Computed values

Na<sub>3</sub>P<sub>11</sub> (space group Pbcn, No. 60) was studied in r²SCAN shifted to the HSE06 gap, where its computed optical absorption onset relative to E<sub>g</sub> equals 0.16 eV, its photon energy hν at the 10 per micron onset of direct absorption equals 3.16 eV, its α<sub>dir</sub>(589 nm) equals 0.00 per μm and its ideal solar cell efficiency η (thickness L = 0.5 μm, direct absorption) equals 7.8 %.

Within r2SCAN, BiMg<sub>2</sub>O<sub>2</sub>(PO<sub>4</sub>) (space group Pnma, No. 62) (600 K) is found to have a 3rd-order/2nd-order force ratio in percent for thermal displacements with classical statistics of 19, a percentage of the inverse lifetime of heat-carrying phonons due to four-phonon collisions of 25 and a coherence contribution to lattice thermal conductivity in percent of 34.